Within hybrid DFT (HSE06), CdTi$_{2}$O$_{5}$ in Cmcm, No. 63 is found to have a calculated E$_{g}$ (direct) of 4.36 eV. RbYH$_{4}$ in R$\bar{3}$m, No. 166 was studied in DFT (r2SCAN), where its mass per unit volume equals 2.94 g/cm3, its energy above the lowest-energy combination of other phases equals 120 meV atom⁻¹ and its atomisation energy per atom equals 2.81 eV/atom. Ba$_{2}$LaAsO$_{6}$ in Fm$\bar{3}$m, No. 225 was studied in DFT (r2SCAN), where its formation energy equals -2.8 eV/atom. MnFeNi$_{2}$(100) in I$\bar{4}$m2, No. 119 (slab thickness = 7.1 Å) was studied in PET-OMat-S (machine-learned potential), where its specific surface energy equals 2.3 J/m2. InNbS2 in P-6m2 was studied in r²SCAN+rVV10, where its solar absorptivity of a planar surface equals 56 %, its Q$_{LSP}$ (−ε′/ε″) at 633 nm equals 0.00 and its R(633 nm) equals 41 %. Within DFT (r2SCAN), rocksalt scandium monoselenide in Fm$\bar{3}$m, No. 225 is found to have a mass per unit volume of 5.06 g/cm3, an energy above the lowest-energy combination of other phases of 33 meV atom⁻¹, an atomisation energy per atom of 5.08 eV/atom and an electronic density of states at the Fermi level N(E$_{F}$) of 0.60 per eV per atom. Within DFT (r2SCAN), LaEuAs in I4/mmm, No. 139 is found to have an atomic volume of 29 Å³/atom. Au$_{2}$AgIn in P3m1, No. 156 was studied in PET-OMAD-S (machine-learned potential), where its Voigt–Reuss–Hill shear modulus equals 23.32 GPa, its aggregate Young's modulus Y (VRH) equals 65.31 GPa, its elastic tensor component C$_{11}$ equals 125.4 GPa, its elastic tensor component C$_{12}$ equals 90.26 GPa, its elastic tensor component C$_{13}$ equals 101.7 GPa and its elastic tensor component C$_{33}$ equals 162.6 GPa. Lu$_{3}$AlN in Pm$\bar{3}$m, No. 221 was studied in DFT (r2SCAN), where its mass per unit volume equals 9.60 g/cm3, its energy above the lowest-energy combination of other phases equals -34 meV atom⁻¹, its atomisation energy per atom equals 5.33 eV/atom and its electronic density of states at the Fermi level N(E$_{F}$) equals 0.38 per eV per atom. Tl$_{2}$BaI$_{4}$ in Cmmm, No. 65 was studied in DFT (r2SCAN), where its mass per unit volume equals 4.96 g/cm3, its energy above the lowest-energy combination of other phases equals 28 meV atom⁻¹ and its atomisation energy per atom equals 2.90 eV/atom. Within DFT-PBEsol, wurtzite AlN in P63mc (+1% biaxial strain in the (0001) plane) is found to have an ε$_{⊥}$ (normal to the (0001) plane) of -0.635 %. TlFeS$_{2}$ in C2/m, No. 12 was studied in r²SCAN+rVV10, averaged at 300 K, where its ⟨m$_{h}$*⟩ equals 1.65 m₀. Sr$_{2}$GaTcO$_{6}$ in P4/mmm, No. 123 was studied in DFT (r2SCAN), where its formation energy equals -2.4 eV/atom. Measurements on unstrained ZnS (2H, P63mc) find a band gap of 3.91 eV (2 K, gap at Gamma). Within rev-vdW-DF2, wurtzite zinc sulfide in P6$_{3}$mc, No. 186 (biaxial ε$_{∥}$ = -1%, (11$\bar{2}$0) plane) is found to have a calculated minimum direct energy gap of 2.241 eV. Li$_{2}$Co$_{3}$O$_{6}$ in C2/m, No. 12 (double counting: fixed, kelvin: 600) was studied in PBEsol+DMFT at 600 K with a fixed double counting, where its magnetic-ion share of the DMFT DOS at the gap edge where that share is smaller (0 if gapless or if a wide band sets the gap) equals 0.0 %. Within DFT (r2SCAN), LuScAl2 in Fm-3m is found to have a net magnetic moment μ of 0.0 μB/atom. Within DFT-PBE, ZrNbSi in P3m1, No. 156 is found to have a formation energy of -0.2 eV/atom. Within r²SCAN+D3(BJ), GeSSe in P3m1, No. 156 is found to have a formation energy of -0.2 eV/atom. Within DFT (LDA), neutral Mo on the W site (Mo$_{\mathrm{W}}$) (site 2 of 2) in W$_{2}$MoN$_{3}$ in Amm2, No. 38 (simulation box of 30 atoms) is found to have an electronic DOS in a window of about ±0.4 eV centered on the Fermi energy of 0.537 states/eV per atom. Within DFT-PBEsol, ZrTaNb2N4 in P-6m2 is found to have a lowest Γ-point phonon frequency excluding acoustic modes (imaginary reported as negative) of 101.5 cm^-1, an e-ph resistivity at 300 K (I ∥ ab) of 19.04 μΩ cm, an e-ph resistivity at 300 K (I ∥ c) of 52.12 μΩ cm, a dimensionless electron–phonon coupling λ$_{el}$-ph of 0.202 and an electron mean free path (EMFP) at 300 K of 12.62 nm. Within DFT (r2SCAN), ThTi2N4 in Cmmm is found to have an atomic volume of 13 Å³/atom. Within DFT-PBE, hexagonal CeRu3Ge2 in P6/mmm is found to have a mass per unit volume of 9.41 g/cm3, an energy above the lowest-energy combination of other phases of 106 meV atom⁻¹, an atomisation energy per atom of 5.77 eV/atom and an electronic density of states at the Fermi level N(E$_{F}$) of 0.99 per eV per atom. Re2SbO6 in C2/c was studied in DFT (r2SCAN), where its formation energy equals -1.6 eV/atom. KNi$_{3}$Be$_{2}$Sb$_{2}$ in R$\bar{3}$m, No. 166 was studied in r²SCAN+rVV10, where its net magnetic moment μ equals 0.0 μB/atom.